DFT (LDA) predicts that trigonal Hf$_{2}$HgB$_{2}$Te (P3m1, no. 156) has a cell volume V (6 atoms) of 94.32 Å³.
r2SCAN+rVV10 gives trigonal GeSe$_{2}$ (germanium(IV) selenide) (P$\bar{3}$m1, no. 164) a unit-cell volume (Z = 1) of 69.00 Å³ and a volume per atom of 23.00 Å³.
r2SCANh predicts that triclinic Zn$_{12}$TlSn$_{12}$As$_{6}$P$_{17}$ (P1, no. 1) has a unit cell volume of 1129 Å³ and a number of atoms in the cell of 48.
DFT-r2SCAN predicts that monoclinic Ni$_{4}$Co$_{4}$Si$_{3}$Ge (Pm, no. 6) has a volume of the unit cell of 128.3 Å³ and a number of formula units Z of 1.
PET-MAD-S 1.6 (machine-learned potential) predicts that hexagonal ordered Sn$_{0.5}$Ge$_{0.5}$ (P6$_{3}$mc, no. 186) has a volume of the conventional unit cell of 116.2 Å³, a number of atoms in the cell of 4 and a volume per atom of 29.06 Å³.
DFT-r2SCAN gives monoclinic Y$_{2}$S$_{2}$Se (C2/m, no. 12) a unit cell volume of 541.1 Å³, a number of formula units Z of 4 and a volume per atom of 27.06 Å³.
DFT-PBE gives tetragonal TiTaCo$_{2}$ (P4/mmm, no. 123) a volume of the unit cell of 54.07 Å³ and a number of atoms in the cell of 4.
DFT-r2SCAN gives orthorhombic Ti$_{4}$FeRu (Amm2, no. 38) a cell volume V (12 atoms) of 177.8 Å³.
MACE-MPA-0 (machine-learned potential) gives hexagonal CdSe (cadmium(II) selenide) (P6$_{3}$/mmc, no. 194) a volume of the conventional unit cell (Z = 2) of 95.60 Å³.
DFT-r2SCAN predicts that tetragonal K$_{2}$CuAuF$_{6}$ (I4/mmm, no. 139) has a volume of the unit cell (Z = 2) of 306.0 Å³.
DFT (LDA) predicts that tetragonal In$_{2}$AlSb$_{3}$ (I$\bar{4}$m2, no. 119) has a conventional cell volume (Z = 2) of 378.3 Å³ and a volume per atom of 31.53 Å³.
GFN1-xTB (tight binding) gives trigonal Ga$_{5}$InP$_{6}$ (P3m1, no. 156) a cell volume V of 275.0 Å³ and a number of atoms in the cell of 12.
DFT-r2SCAN predicts that triclinic LaMnN$_{3}$ (P$\bar{1}$, no. 2) has a cell volume V (10 atoms) of 135.8 Å³.
SevenNet-0 (machine-learned potential) predicts that tetragonal IrIn$_{2}$ (I4/mcm, no. 140) has a unit cell volume of 251.7 Å³ and a number of formula units Z of 4.
DFT-HSE06 predicts that SrCaAgIO6 (P21) has a cell volume V of 279.2 Å³ and a number of atoms in the cell of 20.
rVV10 predicts that orthorhombic C$_{10}$H$_{4}$F$_{2}$O$_{2}$Te (Pnma, no. 62) has a unit-cell volume (76 atoms) of 914.8 Å³.